Q: What does DFT-HSE06 give for a vacancy of Hf next to interstitial H in HfZrO4 (Pc) (an ordered alloy) (remark: v_Hf can rearrange into a lower defect)?
A: The E_b (energy cost of separating the pair) for (V_Hf–Hᵢ)′ formed from V_Hf′′ + Hᵢ• is 1.73 eV and the E_b (energy cost of separating the pair) for (V_Hf–Hᵢ)′′′ formed from V_Hf′′′′ + Hᵢ• is 2.26 eV.

Task: estimate the r2SCAN+rVV10 result for C₁₂H₃₀O₂₄Sm₂ (P1̄) (remark: 4f levels left out).
Answer: calculated VBM–CBM gap 3.32 eV

Q: What does r2SCAN+rVV10 give for Na₂C₂O₄ (P1̄)?
A: The calculated minimum direct band gap is 4.09 eV.

Q: What does DFT-r2SCAN give for CdGa3 (Cmmm) (+2% uniaxial strain along [010])?
A: The largest Ga–ligand distance in the first coordination shell is 3.093 angstrom and the average Poisson strain is -0.938 %.

Task: estimate the GW (G0W0 from HSE06) result for VInF₃ (Pm3̄m) (-2% biaxial strain in the (111) plane).
Answer: calculated VBM–CBM gap 3.05 eV

Task: estimate the DFT-HSE06 result for a random solid solution of GeSnSe (Ge fraction 0.896) (Pnma).
Answer: E_c(k ≈ (0, 0.32, 0)) − E_VBM 1.45 eV, E_c(k ≈ (0, 0, 0.16)) − E_VBM 1.51 eV, E_c(k ≈ (0, 0.43, 0.1)) − E_VBM 1.53 eV, E_c(k ≈ (0, 0.31, 0.23)) − E_VBM 1.54 eV, E_c(k ≈ (0, 0.22, 0)) − E_VBM 1.73 eV and E_c(k ≈ (0, 0, 0.33)) − E_VBM 1.79 eV

Task: estimate the DFT-r2SCAN result for ScGaAl2 (P4/mmm).
Answer: ε_1 at 633 nm 12 and ε″(633 nm) 40

Q: What does a dielectric-dependent hybrid + spin-orbit coupling give for the CaSnO₃/LaGaO₃ interface (substrate: LSAT(001))?
A: The valence band discontinuity ΔE_v (positive if higher in CaSnO₃) is -0.636 eV, the calculated band gap E_g of CaSnO₃ is 5.334 eV and the calculated band gap E_g of LaGaO₃ is 5.970 eV.

Task: estimate the r2SCAN with HSE06 band edges result for phosphorus at the sulfur position in NaLuS₂ (R3̄m) (remark: further charges may be stable).
Answer: transition level ε(2+/3+) measured from the VBM 0.39 eV, transition level ε(2+/3+) measured down from the CBM 2.89 eV, transition level ε(1-/0) measured from the VBM 1.31 eV and transition level ε(1-/0) measured down from the CBM 1.97 eV

Task: estimate the DFT-r2SCAN result for Ra2PuO2(PO4)2 (C2/m).
Answer: effective electron mass in the b direction 2.6 m₀

Q: What does DFT-r2SCAN give for Sr₂YFe₃O₈ (P4/mmm)?
A: The formation enthalpy is -2.56 eV per atom.

Task: estimate the DFT-HSE06 result for Sr₂BiOsO₆ (C2/m).
Answer: calculated minimum direct band gap 2.28 eV

Task: estimate the r2SCAN + spin-orbit coupling result for TlAcSe₂ (R3̄m).
Answer: valence-band spin splitting 0.00 meV, spin-splitting coefficient α_VB 0.00 eV Å, spin splitting Δ_CB 0.00 meV and CB spin-splitting coefficient α 0.00 eV Å

Task: estimate the DFT-r2SCAN result for Fe4Rh (I4/m).
Answer: magnetic moment per atom 2.43 μB/atom
In the lab, Fe0.8Rh0.2 (alloy) shows a saturation moment per atom of 2.42 μB.

Task: estimate the DFT-HSE06 result for MgV₄O₈ (Pm).
Answer: size of the largest magnetic moment inside any vanadium atomic sphere 1.51 μB

Task: estimate the DFT-r2SCAN result for Cs₄PaO₂(CO₃)₃ (C2/c).
Answer: √⟨u_a²⟩ of C at 298 K 0.151 angstrom, C rms displacement from equilibrium along b, ⟨u_b²⟩^(1/2), at 298 K 0.123 angstrom, u_rms,∥c(C, 298 K) 0.130 angstrom, √⟨u_a²⟩ of O at 298 K 0.186 angstrom, O rms displacement from equilibrium along b, ⟨u_b²⟩^(1/2), at 298 K 0.147 angstrom and u_rms,∥c(O, 298 K) 0.158 angstrom

Task: estimate the DFT-r2SCAN result for La₂ScInO₆ (P2₁/c) (at 600 K).
Answer: frequency below which phonons contribute 50% of κ_L in 100 nm grains 58 1/cm and frequency below which phonons contribute 90% of κ_L in 100 nm grains 182 1/cm

Q: What does MACE-MPA-0 (machine-learned potential) give for RhCo₃Ni₂ (Amm2) (+2.4% biaxial strain in the (001) plane)?
A: The volume is 11.9 Å³ per atom.

Q: What does DFT-r2SCAN give for MgHgS₂ (Cm) (at 300 K)?
A: The a-axis κ_ph within one 100 nm crystallite is 0.93 W/mK, the b-axis lattice thermal conductivity of a single 100 nm grain is 2.4 W/mK and the c-axis lattice thermal conductivity of a single 100 nm grain is 0.83 W/mK.

Task: estimate the r2SCAN+rVV10 result for Y₆Ge₂SiTe₃ (C2/m).
Answer: single-crystal elastic constant C11 148 GPa, single-crystal elastic constant C12 21.9 GPa, single-crystal elastic constant C13 27.8 GPa, single-crystal elastic constant C22 121 GPa, single-crystal elastic constant C23 55.3 GPa and single-crystal elastic constant C33 115 GPa

Task: estimate the DFT-HSE06 result for KMnBr₄ (P1̄).
Answer: calculated VBM–CBM gap 1.31 eV

Q: What does DFT-PBEsol give for Li substituting for Zn in Zn3N2 (Ia-3) (1 in 24)?
A: The calculated gap between the highest occupied and lowest unoccupied levels is 0.000 eV.

Task: estimate the AM05 result for MgSc₂O (R3̄m).
Answer: N(E) within ~0.4 eV of E_F 0.626 states/eV per atom

Task: estimate the PBEsol+DMFT result for Fe₅PdNi₆ (Cmmm) (-4.5% uniaxial strain along [100]).
Answer: maximum dynamically screened moment of a d shell in the paramagnetic state 2.349 μB and largest instantaneous d-shell magnetic moment 2.646 μB

Q: What does DFT-r2SCAN give for Mg₁₂CuIn₃ (P4/mmm)?
A: The NN Mg–Cu separation is 2.94 angstrom, the first-neighbor distance r(Mg–Mg) is 2.94 angstrom and the NN Mg–In separation is 3.13 angstrom.

Q: What does HISS give for TiNb₅ (C2/m)?
A: The lowest zone-center optical phonon frequency (negative if imaginary) is 109.0 1/cm.

Q: What does MS0 give for MgZn₂S₃ (I4̄m2) (+1.5% shear strain between [001] and [110])?
A: The elastic strain energy is 0.483 meV/atom and the σ_shear is 0.567 GPa.

Q: What does DFT-r2SCAN give for Y₂Te₄O₁₁ (C2/c) (remark: without LO-TO splitting)?
A: The top zone-centre optical mode is 789 1/cm.

Task: estimate the DFT-r2SCAN result for the (100) surface of Ba2InSbO6 (Fm-3m).
Answer: E_surf 1.20 J/m2

Q: What does r2SCAN+rVV10 with HSE06 band edges give for the MgTiO₃(101̄4)–Tl(0001) interface?
A: The E_c − E_F at the interface is 0.847 eV.

Task: estimate the r2SCAN with HSE06 band edges result for nitrogen on the oxygen site in Sm₂O₂(CN₂) (P3̄m1) (in the growth that favours it most).
Answer: ΔE_f(q = -1) with the Fermi energy at the VBM 3.48 eV

Q: What does r2SCAN shifted to the HSE06 gap give for EuRhF₆ (P1̄)?
A: The n_∞ is 1.96, the electronic part of the relative permittivity (ε_el) is 3.85, the refractive index at a wavelength of 589 nm is 2.77, the long-wavelength Δn is 0.307, the 589 nm birefringence is 1.014 and the lowest photon energy with direct absorption coefficient α_dir ≥ 1 μm⁻¹ is 2.28 eV.